Within r2SCAN, Al1 Cd1 S1 Sb1 (No. 29) (gap: G0W0, wavelength: 589, thickness: 30) is found to have a calculated E_P at the smallest direct gap of 3.89 eV. Ag1 Ge1 Mg2 Se4 (No. 121) was studied in r²SCAN+rVV10, where its 4d-projected local density of states at the Fermi level per eV per silver atom equals 0.073, its 4s-projected local density of states at the Fermi level per eV per germanium atom equals 0.69, its 4p-projected local density of states at the Fermi level per eV per germanium atom equals 0.018 and its 4p-projected local density of states at the Fermi level per eV per selenium atom equals 0.42. Within r²SCAN+U, ZnFe(PO4)2 (P21/m) (at 600 K) (remark: metallic, and in good metals electrons carry most of the heat; the lattice part leaves out scattering by electrons, so may be too high) is found to have a lattice thermal conductivity along the a axis of 1.8 W m⁻¹ K⁻¹, a lattice thermal conductivity κ_l in the b direction of 1.6 W m⁻¹ K⁻¹ and a κ_L along c of 1.6 W m⁻¹ K⁻¹. Within r2SCAN, Hf2 Te1 (No. 12) (600 K) (remark: metallic, and in good metals electrons carry most of the heat; by r2SCAN, their part is 6.3 W/(m K) at 300 K; the lattice part leaves out scattering by electrons, so may be too high) is found to have a lattice thermal conductivity along the a axis of 1.4 W m⁻¹ K⁻¹, a lattice thermal conductivity κ_l in the b direction of 2.1 W m⁻¹ K⁻¹ and a κ_L along c of 1.6 W m⁻¹ K⁻¹. Within HSE06, YP7 (P21/c) is found to have a calculated E_g^dir of 1.32 eV and a calculated band gap with SOC of 1.14 eV. Within r²SCAN+rVV10, ordered AlSb0.5P0.5 (No. 122) (600 K) is found to have a lattice thermal conductivity along the a axis of 14 W m⁻¹ K⁻¹, a lattice thermal conductivity κ_l in the b direction of 14 W m⁻¹ K⁻¹ and a κ_L along c of 13 W m⁻¹ K⁻¹. Interstitial W in β-La2WO6 (P212121) was studied in r²SCAN with HSE06 band edges (remark: further charges may be stable), where its number of unpaired spins in charge state -1 equals 1. Within r²SCAN+rVV10, Aea2 Si2CN4(100) on I-42d ZnSnAs2(110) is found to have a work of interfacial separation of 1.06 J/m2, a shortest film–substrate distance of 1.90 Å and an interface dipole Δ of 0.878 eV. Ca2 O8 Sr1 V2 (01-12) (No. 148) (terminated by O over Ca) was studied in r2SCAN, where its E_surf equals 0.8 J/m2. Fe3 O10 P2 (No. 14) was studied in r²SCAN+U, where its second-order elastic constant C11 equals 189 GPa, its second-order elastic constant C12 equals 87.5 GPa, its second-order elastic constant C13 equals 99.3 GPa, its second-order elastic constant C22 equals 124 GPa, its second-order elastic constant C23 equals 91.0 GPa and its second-order elastic constant C33 equals 183 GPa. Au2 Bi1 Sb1 (No. 59) was studied in HSE06, where its calculated band gap with SOC equals 0.00 eV. Mo1 O4 Zr1 (1 0 0) (No. 65) (film thickness 10.0 Å) was studied in HSE06, where its density of states within about 0.2 eV of the Fermi energy equals 0.090 states/eV per atom, its electron spin polarization in an energy window around E_F equals 99.96 % and its largest on-site spin moment equals 1.532 μB. Nb1 Ni8 Pt3 (No. 156) was studied in r2SCAN, where its electronic density of states N(E_F) with SO coupling equals 0.83 per eV per atom and its cohesive energy with SOC equals 5.02 eV atom⁻¹. Within r2SCAN, the (20-1) surface of Cu6Zn3Sn3Se4S8 (Cm) (ending in Cu2SeS (out of Cu6Se4S2) over Zn3Sn3S6 and, on the other side, ending in Cu4Se3S (out of Cu6Se4S2) over Zn3Sn3S6) is found to have an averaged surface energy E_surf of 0.47 J/m2 and a mean tensile surface stress averaged over in-plane directions of 0.9 N/m. Within PBEsol+DMFT, Ba1 H1 O2 V1 (No. 123) is found to have a highest long-lived on-site d-electron moment in the paramagnetic (PM) phase of 1.931 μB and a maximum instantaneous local moment of a d shell of 2.220 μB. Within r2SCAN, Cu6 Hf1 Pd12 (No. 148) is found to have a calculated band gap with SOC of 0.00 eV. Within PBEsol, the (110) surface of NiSi2 (Fm-3m) (no spin) is found to have an E_surf of 1.3 J/m2. Within r2SCAN, C4 Mg1 O12 Zn3 (No. 148) is found to have a hole effective mass in the ab plane of 2.2 m0. a film of BeTe(110) on GaS(0001) was studied in r²SCAN+rVV10, where its work of interfacial separation equals 0.177 J/m2, its shortest film–substrate distance equals 3.69 Å and its interface dipole Δ equals -0.0296 eV. Within r2SCAN, Zn2SnSe3S (Cm) is found to have an effective mass of electrons of 0.20 m0. copper silver sulfide (AgCuS) (No. 62) was studied in r2SCAN, where its modulus of elasticity in shear equals 17.9 GPa, its E-modulus equals 47.9 GPa, its Poisson ratio equals 0.33, its mass per unit volume equals 6.33 g/cm^3, its bulk modulus under hydrostatic loading equals 41.2 GPa and its A^U equals 1.8. Measurements on AgCuS (stromeyerite, Cmcm) find a density of 6.26 g/cm³ (from X-ray cell). Tl2AgZnF6 (I4/mmm) was studied in HSE06, where its highest Ag on-site moment magnitude within atom-centered spheres equals 0.62 μB. Hf2 Mn1 S6 Tl2 (No. 12) was studied in r2SCAN, where its number of 3p electrons per sulfur atom in filled states equals 4.7 and its S 3p-band center vs. VBM (occupied states) equals -2.77 eV. Within r²SCAN+rVV10, bismuthyl nitrate (BiO(NO3)) (No. 39) is found to have a calculated band gap of the nonpolar reference structure of 2.12 eV. Within r2SCAN, Cu1 Lu1 O2 (No. 194) is found to have a root mean square atomic displacement (Lu, ∥ c, 298 K) of 0.105 Å, a Lu RMS displacement ⊥ c at 298 K of 0.065 Å, a root mean square atomic displacement (Cu, ∥ c, 298 K) of 0.072 Å, a Cu RMS displacement ⊥ c at 298 K of 0.132 Å, a root mean square atomic displacement (O, ∥ c, 298 K) of 0.076 Å and an O RMS displacement ⊥ c at 298 K of 0.086 Å. Ga3 Mn1 Ru4 (No. 139) was studied in r2SCAN, where its largest atomic magnetic moment equals 3.11 μB, its net magnetization equals 0.00 T, its modulus of the electron spin polarization P(E_F) equals 0.00 % and its energy of the lowest non-ferromagnetic order relative to the ferromagnetic state equals -8 meV per magnetic atom. Within r2SCAN, tantalum oxide phosphate (TaO(PO4)) (No. 62) is found to have a closest P–O contact distance of 1.52 Å and a closest Ta–O contact distance of 1.89 Å. spinel Tm2CdS4 was studied in revTPSS, where its formation energy per atom equals -1.7 eV atom⁻¹. 3R-Ta2CS2 (R-3m) was studied in r²SCAN with spin–orbit coupling (remark: The undoped crystal's own electrons and holes change the coefficient by 10 μV/K or more up to 10²¹ per cm³ at 300 K, up to 10²¹ at 600 K and up to 10²¹ at 900 K, and the second set's often at heavier doping and lower temperature too. Those values, of which some even have their sign reversed, hang on the overlap, and on giving electrons and holes the same relaxation time. r2SCAN can close a real gap), where its undoped conductivity σ divided by scattering time τ at 300 K equals 340 ×10¹⁸ per Ω m s, its undoped conductivity σ divided by scattering time τ at 600 K equals 340 ×10¹⁸ per Ω m s and its undoped conductivity σ divided by scattering time τ at 900 K equals 330 ×10¹⁸ per Ω m s. Iridium-193 Mössbauer spectra of Ir3 Ni1 Ru1 (No. 11) was studied in r2SCAN, where its ⟨δ⟩ relative to Ir metal equals 0.46 mm/s. Ga1 Ge2 Na5 (No. 11) was studied in r²SCAN with spin–orbit coupling (remark: The undoped crystal's own electrons and holes change the coefficient by 10 μV/K or more up to 10¹⁹ per cm³ at 600 K and up to 10²⁰ at 900 K, and the second set's often at heavier doping and lower temperature too. Those values, of which some even have their sign reversed, hang on the gap, and on giving electrons and holes the same relaxation time. r2SCAN usually makes a gap too narrow. HSE06 gives these bands a gap of 0.38 eV), where its undoped conductivity σ divided by scattering time τ at 300 K equals 0.00070 ×10¹⁸ per Ω m s, its undoped conductivity σ divided by scattering time τ at 600 K equals 0.11 ×10¹⁸ per Ω m s and its undoped conductivity σ divided by scattering time τ at 900 K equals 0.72 ×10¹⁸ per Ω m s. Nb2 Pd1 Sc1 (No. 129) was studied in r2SCAN, where its mass per unit volume equals 7.78 g/cm^3, its energy relative to competing phases equals 19 meV atom⁻¹, its atomisation energy per atom equals 5.68 eV atom⁻¹ and its total density of states (TDOS) at E_F equals 0.97 per eV per atom.